r²SCAN with HSE06 band edges run on Sr2Zn2O2SeS in No. 156, Zn vacancy, 1c site (2/3, 1/3, 0.26), most favorable growth conditions for the defect finished: formation energy with Fermi level at valence band top (charge +4) = 2.76 eV, formation energy with Fermi level at valence band top (charge +3) = 2.20 eV, formation energy with Fermi level at valence band top (charge +2) = 2.03 eV, formation energy with Fermi level at valence band top (charge +1) = 2.94 eV, formation energy with Fermi level at valence band top (charge 0) = 2.98 eV, formation energy with Fermi level at valence band top (charge -1) = 3.56 eV
r²SCAN with HSE06 band edges run on MgTa2O6 in P42/mnm, Ti on Ta's site, in the growth that favours it most (remark: further charges may be stable) finished: formation energy with Fermi level at valence band top (charge +1) = 2.54 eV, formation energy with Fermi level at valence band top (charge 0) = 1.73 eV, formation energy with Fermi level at valence band top (charge -1) = 2.34 eV, formation energy with Fermi level at valence band top (charge -2) = 6.32 eV
r²SCAN with HSE06 band edges run on AgMnO4 in No. 14, Ag-site Sr, chemical potentials set by the host's decomposition products finished: formation energy with Fermi level at valence band top (charge +1) = -0.68 eV, formation energy with Fermi level at valence band top (charge 0) = 0.58 eV
r²SCAN+rVV10 with HSE06 band edges run on ThNI in No. 129, I-site O, defect formation energy minimized over growth conditions finished: formation energy with Fermi level at valence band top (charge +1) = 2.29 eV, formation energy with Fermi level at valence band top (charge -1) = 4.29 eV
r²SCAN with HSE06 band edges run on Be2GeSiAs4 in No. 82, Ge-site Al, defect formation energy minimized over growth conditions finished: formation energy with Fermi level at valence band top (charge 0) = 0.59 eV, formation energy with Fermi level at valence band top (charge -1) = 0.63 eV
r²SCAN with HSE06 band edges run on Y3O4Br in No. 63, O-site F, 4c position, (x, y, z) = (0, 0.57, 0.25), growth chemical potentials minimizing the defect's E_form (remark: further charges may be stable) finished: formation energy with Fermi level at valence band top (charge +1) = -4.43 eV, formation energy with Fermi level at valence band top (charge 0) = 0.79 eV, formation energy with Fermi level at valence band top (charge -1) = 6.60 eV, formation energy with Fermi level at valence band top (charge -2) = 12.43 eV, formation energy with Fermi level at valence band top (charge -3) = 18.53 eV
r²SCAN with HSE06 band edges run on CuHg2InS4 in No. 31, In antisite on the Hg site, defect formation energy minimized over growth conditions finished: formation energy with Fermi level at valence band top (charge +1) = -0.60 eV, formation energy with Fermi level at valence band top (charge 0) = 0.12 eV
r²SCAN with HSE06 band edges run on SrZn2As2 in No. 164, As vacancy, defect formation energy minimized over growth conditions (remark: further charges may be stable) finished: formation energy with Fermi level at valence band top (charge +3) = 1.98 eV, formation energy with Fermi level at valence band top (charge +2) = 1.73 eV, formation energy with Fermi level at valence band top (charge +1) = 1.46 eV, formation energy with Fermi level at valence band top (charge 0) = 2.37 eV, formation energy with Fermi level at valence band top (charge -1) = 3.12 eV, formation energy with Fermi level at valence band top (charge -2) = 3.96 eV
r²SCAN with HSE06 band edges run on beta-TaON in No. 14, O-site F, defect formation energy minimized over growth conditions (remark: further charges may be stable) finished: formation energy with Fermi level at valence band top (charge +1) = -2.42 eV, formation energy with Fermi level at valence band top (charge 0) = 0.69 eV
r²SCAN with HSE06 band edges run on Mg3Al2Si3O12 garnet, Mg vacancy, defect formation energy minimized over growth conditions (remark: further charges may be stable) finished: formation energy with Fermi level at valence band top (charge +4) = 3.91 eV, formation energy with Fermi level at valence band top (charge +2) = 3.83 eV, formation energy with Fermi level at valence band top (charge 0) = 4.51 eV, formation energy with Fermi level at valence band top (charge -1) = 5.16 eV, formation energy with Fermi level at valence band top (charge -2) = 7.43 eV
r²SCAN with HSE06 band edges run on Ba2Mg(BO3)2 in No. 166, Mg-site Li, defect formation energy minimized over growth conditions (remark: further charges may be stable) finished: formation energy with Fermi level at valence band top (charge 0) = 1.60 eV, formation energy with Fermi level at valence band top (charge -1) = 2.55 eV
r²SCAN with HSE06 band edges run on Rb2Ag4S3 in C2/m, Rb vacancy, site 4i at 0.17 0 0.34, in the growth that favours it most finished: formation energy with Fermi level at valence band top (charge 0) = 0.94 eV, formation energy with Fermi level at valence band top (charge -1) = 0.97 eV
r²SCAN with HSE06 band edges run on O3-NaRhO2 in R-3m, interstitial Rh, in the growth that favours it most finished: formation energy with Fermi level at valence band top (charge +2) = 4.22 eV, formation energy with Fermi level at valence band top (charge +1) = 4.92 eV, formation energy with Fermi level at valence band top (charge 0) = 6.77 eV, formation energy with Fermi level at valence band top (charge -1) = 9.20 eV
r²SCAN with HSE06 band edges run on YInF6 in Fm-3m, interstitial H, in the growth that favours it most finished: formation energy with Fermi level at valence band top (charge +1) = -3.30 eV, formation energy with Fermi level at valence band top (charge 0) = 3.19 eV, formation energy with Fermi level at valence band top (charge -1) = 8.44 eV
r²SCAN with HSE06 band edges run on Na3AsS3 in No. 198, Na-site Mg, Wyckoff position 4a at (0.82, 0.82, 0.82), chemical potentials most favourable to the defect (remark: further charges may be stable) finished: formation energy with Fermi level at valence band top (charge +1) = -0.76 eV, formation energy with Fermi level at valence band top (charge 0) = 1.74 eV, formation energy with Fermi level at valence band top (charge -1) = 3.95 eV
r²SCAN with HSE06 band edges run on 6H-SiC in No. 186, Li interstitial, defect formation energy minimized over growth conditions finished: formation energy with Fermi level at valence band top (charge +1) = -0.17 eV, formation energy with Fermi level at valence band top (charge 0) = 2.67 eV